Calculated properties

Within PBEsol+DMFT, NbIr3 (R-3m) is found to have an electronic specific heat coefficient of 3.476 mJ/(mol K²). Ge–Te–Se glass (14 at.% Ge, 78 at.% Te and 8 at.% Se) was studied in r2SCAN+rVV10 (remark: a learned potential made the glass), where its phonon entropy S_ph (T = 300 K) equals 5.93 k_B per atom and its zero point energy E_ZP equals 18.9 meV per atom. Within PBEsol+DMFT, a (010)-oriented film of PtNi2 (approximately 11 Å thick, with Pd on the outermost Ni sites) is found to have an electronic specific heat coefficient of 25.896 mJ/(mol K²). orthorhombic TiNb5Ga2C2 (#38) was studied in PBEsol+DMFT, where its electronic specific heat coefficient equals 12.79 mJ/(mol K²). Within r2SCAN+rVV10, hexagonal CsAs4O6I (#191) is found to have a lattice vibrational entropy at 50 K of 48 J/(mol K), a lattice vibrational entropy at 100 K of 122 J/(mol K), a lattice vibrational entropy at 200 K of 239 J/(mol K), a lattice vibrational entropy at 298 K of 328 J/(mol K), a lattice vibrational entropy at 600 K of 511 J/(mol K) and a lattice vibrational entropy at 1000 K of 658 J/(mol K). Within r2SCAN meta-GGA, tetragonal Ni12InSb3 (#123) is found to have an energy above the convex hull of 34 meV per atom, a cohesion energy of 4.21 eV atom⁻¹, a density of states at the Fermi level of 0.53 per eV per atom, a bare electronic specific heat coefficient γ of 19.8 mJ/(mol K²), a density ρ of 9.79 g/cm^3 and a spin-orbit-corrected formation energy per atom of -0.093 eV atom⁻¹. cubic MnAu2Zn (#225) was studied in r2SCAN meta-GGA, where its energy above the convex hull equals 9 meV per atom, its cohesion energy equals 3.17 eV atom⁻¹, its density of states at the Fermi level equals 0.34 per eV per atom, its bare electronic specific heat coefficient γ equals 3.20 mJ/(mol K²), its density ρ equals 13.32 g/cm^3 and its spin-orbit-corrected formation energy per atom equals -0.291 eV atom⁻¹. A (100)-oriented film of CrRh8 (≈8-Å-thick layer, film plane {110} in the underlying cubic frame) was studied in PBEsol+DMFT, where its electronic specific heat coefficient equals 34.101 mJ/(mol K²). tetragonal TiNi5Sb (#123) was studied in PBEsol+DMFT, where its electronic specific heat coefficient equals 10.038 mJ/(mol K²). rhombohedral NbRhCoNi3 (#160) was studied in PBEsol+DMFT (remark: not the ground state), where its electronic specific heat coefficient equals 43.002 mJ/(mol K²). tetragonal VPd2Pt (#139) was studied in r2SCAN meta-GGA, where its energy above the convex hull equals 30 meV per atom, its cohesion energy equals 5.00 eV atom⁻¹, its density of states at the Fermi level equals 0.73 per eV per atom, its bare electronic specific heat coefficient γ equals 6.92 mJ/(mol K²), its density ρ equals 13.07 g/cm^3 and its spin-orbit-corrected formation energy per atom equals -0.354 eV atom⁻¹. Within r2SCAN meta-GGA, cubic V6FeAl (#200) is found to have an energy above the convex hull of 49 meV per atom, a cohesion energy of 4.67 eV atom⁻¹, a density of states at the Fermi level of 0.62 per eV per atom, a bare electronic specific heat coefficient γ of 11.60 mJ/(mol K²) and a density ρ of 6.17 g/cm^3. Within r2SCAN meta-GGA, monoclinic Sc4N3F2 (#12) is found to have an energy above the convex hull of 78 meV per atom, a cohesion energy of 6.23 eV atom⁻¹, a density of states at the Fermi level of 0.21 per eV per atom, a bare electronic specific heat coefficient γ of 4.50 mJ/(mol K²) and a density ρ of 3.81 g/cm^3. MgTiIrAl (F-43m) was studied in r2SCAN meta-GGA, where its lowest zone-center optical phonon frequency (negative if imaginary) equals 175.2 cm⁻¹, its α_V/3 (300 K) equals 8.974 10⁻⁶/K, its mean Gruneisen parameter ⟨γ⟩ (300 K) equals 1.794, its Cp (300 K) equals 89.20 J/(mol K) and its standard entropy at 298.15 K equals 102.28 J/(mol K). Within r2SCAN meta-GGA, TiVMo3 (Cmcm) is found to have an energy above the convex hull of 35 meV per atom, a cohesion energy of 5.36 eV atom⁻¹, a density of states at the Fermi level of 0.90 per eV per atom, a bare electronic specific heat coefficient γ of 10.60 mJ/(mol K²) and a density ρ of 8.50 g/cm^3. Pd5SnP (P4/mmm) was studied in r2SCAN meta-GGA, where its energy above the convex hull equals 0.0 meV per atom, its cohesion energy equals 4.43 eV atom⁻¹, its density of states at the Fermi level equals 0.44 per eV per atom, its bare electronic specific heat coefficient γ equals 7.35 mJ/(mol K²), its density ρ equals 10.37 g/cm^3 and its spin-orbit-corrected formation energy per atom equals -0.547 eV atom⁻¹. Within r2SCAN meta-GGA, monoclinic SrRhPb (#12) is found to have an energy above the convex hull of 0.0 meV per atom, a cohesion energy of 3.88 eV atom⁻¹, a density of states at the Fermi level of 0.45 per eV per atom, a bare electronic specific heat coefficient γ of 3.21 mJ/(mol K²), a density ρ of 8.17 g/cm^3 and a spin-orbit-corrected formation energy per atom of -0.534 eV atom⁻¹. Within r2SCAN meta-GGA, Cu2MgSnSe4 (I-4) is found to have a lattice vibrational entropy at 50 K of 44.8 J/(mol K), a lattice vibrational entropy at 100 K of 116.8 J/(mol K), a lattice vibrational entropy at 200 K of 227.2 J/(mol K), a lattice vibrational entropy at 298 K of 300.8 J/(mol K), a lattice vibrational entropy at 600 K of 436.8 J/(mol K) and a lattice vibrational entropy at 1000 K of 537.6 J/(mol K). Er3Ni19B10 (C2/m) was studied in r2SCAN meta-GGA, where its energy above the convex hull equals 0.0 meV per atom, its density of states at the Fermi level equals 0.51 per eV per atom, its bare electronic specific heat coefficient γ equals 38.4 mJ/(mol K²) and its density ρ equals 8.93 g/cm^3. Within PBEsol+DMFT, WC-type ruthenium monoboride (RuB) (4.5 GPa) is found to have an electronic specific heat coefficient of 1.344 mJ/(mol K²). cubic SmPd3S4 (#223) was studied in r2SCAN meta-GGA, where its energy above the convex hull equals 0.0 meV per atom, its density of states at the Fermi level equals 0.43 per eV per atom, its bare electronic specific heat coefficient γ equals 8.08 mJ/(mol K²) and its density ρ equals 6.58 g/cm^3. Within r2SCAN+U, monoclinic V2OF4 (#15) is found to have an isochoric heat capacity C_V at T = 50 K of 16.1 J/(mol K), an isochoric heat capacity C_V at T = 100 K of 56.0 J/(mol K), an isochoric heat capacity C_V at T = 200 K of 114.8 J/(mol K), an isochoric heat capacity C_V at T = 298 K of 141.4 J/(mol K), an isochoric heat capacity C_V at T = 600 K of 165.2 J/(mol K) and an isochoric heat capacity C_V at T = 1000 K of 170.8 J/(mol K). Within PBEsol+DMFT, tetragonal TaCr2Ga (#123) is found to have an electronic specific heat coefficient of 34.584 mJ/(mol K²). Hg3Te2Cl2 (I213) was studied in r2SCAN+rVV10, where its lattice vibrational entropy at 50 K equals 98.7 J/(mol K), its lattice vibrational entropy at 100 K equals 186.9 J/(mol K), its lattice vibrational entropy at 200 K equals 296.8 J/(mol K), its lattice vibrational entropy at 298 K equals 364.7 J/(mol K), its lattice vibrational entropy at 600 K equals 485.1 J/(mol K) and its lattice vibrational entropy at 1000 K equals 574.0 J/(mol K). Cs3Hg2SnBr9 (P-3m1) was studied in r2SCAN+rVV10, where its energy above the convex hull equals 34 meV per atom, its cohesion energy equals 2.62 eV atom⁻¹, its density of states at the Fermi level equals 0.07 per eV per atom, its bare electronic specific heat coefficient γ equals 2.4 mJ/(mol K²), its density ρ equals 5.15 g/cm^3 and its spin-orbit-corrected formation energy per atom equals -1.241 eV atom⁻¹. monoclinic MoSbOF9 (#14) was studied in r2SCAN+rVV10, where its isochoric heat capacity C_V at T = 50 K equals 65 J/(mol K), its isochoric heat capacity C_V at T = 100 K equals 128 J/(mol K), its isochoric heat capacity C_V at T = 200 K equals 199 J/(mol K), its isochoric heat capacity C_V at T = 298 K equals 235 J/(mol K), its isochoric heat capacity C_V at T = 600 K equals 277 J/(mol K) and its isochoric heat capacity C_V at T = 1000 K equals 290 J/(mol K). Within r2SCAN meta-GGA, orthorhombic Sr2RhCu2 (#71) is found to have an energy above the convex hull of 47 meV per atom, a cohesion energy of 3.50 eV atom⁻¹, a density of states at the Fermi level of 0.42 per eV per atom, a bare electronic specific heat coefficient γ of 5.00 mJ/(mol K²) and a density ρ of 6.10 g/cm^3. HfNbOx glass (Hf:Nb = 90:10) was studied in r2SCAN+rVV10 (remark: a learned potential made the glass), where its phonon entropy S_ph (T = 300 K) equals 2.42 k_B per atom and its zero point energy E_ZP equals 68.3 meV per atom. Within PBEsol+DMFT, hexagonal nickel germanide (NiGe) (#191) is found to have an electronic specific heat coefficient of 3.274 mJ/(mol K²). Within PBEsol+DMFT, monoclinic V3PtN (#12) is found to have an electronic specific heat coefficient of 14.650 mJ/(mol K²). hexagonal Ca2Mg3Ag (#194) was studied in r2SCAN meta-GGA, where its energy above the convex hull equals 20 meV per atom, its cohesion energy equals 2.21 eV atom⁻¹, its density of states at the Fermi level equals 0.66 per eV per atom, its bare electronic specific heat coefficient γ equals 9.30 mJ/(mol K²) and its density ρ equals 2.78 g/cm^3. monoclinic Sr8Fe2Ru2O13 (#12) was studied in r2SCAN+U, where its isochoric heat capacity C_V at T = 50 K equals 100 J/(mol K), its isochoric heat capacity C_V at T = 100 K equals 270 J/(mol K), its isochoric heat capacity C_V at T = 200 K equals 453 J/(mol K), its isochoric heat capacity C_V at T = 298 K equals 528 J/(mol K), its isochoric heat capacity C_V at T = 600 K equals 595 J/(mol K) and its isochoric heat capacity C_V at T = 1000 K equals 612 J/(mol K).